Simulation summary

Task: estimate the r2SCAN with spin–orbit coupling result for VRh2Pt6 (space group C2/m).
Answer: MCA energy 0.094 meV per magnetic atom and total spin magnetisation (μ₀M_spin) 0.11 T

Q: What does r2SCAN with spin–orbit coupling give for Mo5Mn5Si6 (space group Amm2)?
A: The MCA energy is 0.13 meV per magnetic atom, the κ (magnetic hardness) is 1.08, the upper bound on (BH)_max is 106 kJ/m³ and the total spin magnetisation (μ₀M_spin) is 0.73 T.